First-principles data

Mg₂FeMoO₆ (space group P1) by r²SCAN+U → m$_e$* (DOS) 5.2 m_0, 300 K effective density of conduction-band states N$_C$ 2.9e+20 cm^-3, energy offset of the next same-spin conduction band 0.06 eV, effective mass of holes 11 m_0, hole DOS effective mass 15 m_0, effective density of states for holes at T = 300 K 1.5e+21 cm^-3
Sr$_2$RhIrO$_8$ (space group P$\bar{1}$, no. 2) by r²SCAN → m$_e$* (DOS) 8.1 m_0, 300 K effective density of conduction-band states N$_C$ 5.7e+20 cm^-3, energy offset of the next same-spin conduction band 0.01 eV, effective mass of holes 1.8 m_0, hole DOS effective mass 3.3 m_0, effective density of states for holes at T = 300 K 1.5e+20 cm^-3
CsYScI$_6$ (space group C2, no. 5) by r²SCAN+rVV10 → m$_e$* (DOS) 4.3 m_0, 300 K effective density of conduction-band states N$_C$ 2.2e+20 cm^-3, energy offset of the next same-spin conduction band 0.05 eV, effective mass of holes 13 m_0, hole DOS effective mass 11 m_0, effective density of states for holes at T = 300 K 8.9e+20 cm^-3
Sr$_3$NiTa$_2$O$_9$ (space group P$\bar{3}$m1, no. 164) by r²SCAN+U → m$_e$* (DOS) 0.99 m_0, 300 K effective density of conduction-band states N$_C$ 2.5e+19 cm^-3, energy offset of the next same-spin conduction band 0.13 eV, effective mass of holes 1.2 m_0, hole DOS effective mass 4.1 m_0, effective density of states for holes at T = 300 K 2.1e+20 cm^-3
RbTl$_5$Cl$_6$ (space group C2/m, no. 12) by r²SCAN+rVV10 → m$_e$* (DOS) 0.90 m_0, 300 K effective density of conduction-band states N$_C$ 2.1e+19 cm^-3, energy difference between the first and second conduction bands 0.68 eV, effective mass of holes 0.81 m_0, hole DOS effective mass 1.6 m_0, effective density of states for holes at T = 300 K 5e+19 cm^-3
Cs$_2$Sr$_2$NpO$_6$ (space group C2/m, no. 12) by r²SCAN → m$_e$* (DOS) 7.3 m_0, 300 K effective density of conduction-band states N$_C$ 4.9e+20 cm^-3, energy offset of the next same-spin conduction band 0.00 eV, energy offset to the CBM of the other spin channel 0.12 eV, hole DOS effective mass 28 m_0, effective density of states for holes at T = 300 K 3.8e+21 cm^-3
CsGaS2-mC16 (space group C2/c) by r²SCAN+rVV10 → m$_e$* (DOS) 2.2 m_0, 300 K effective density of conduction-band states N$_C$ 8.2e+19 cm^-3, energy difference between the first and second conduction bands 0.21 eV, effective mass of holes 2.7 m_0, hole DOS effective mass 4.6 m_0, effective density of states for holes at T = 300 K 2.5e+20 cm^-3
ZnMoF$_6$ (space group R$\bar{3}$, no. 148) by r²SCAN+U → m$_e$* (DOS) 21 m_0, 300 K effective density of conduction-band states N$_C$ 2.5e+21 cm^-3, energy offset of the next same-spin conduction band 2.57 eV, energy offset to the CBM of the other spin channel 1.14 eV, effective mass of holes 8.0 m_0, hole DOS effective mass 15 m_0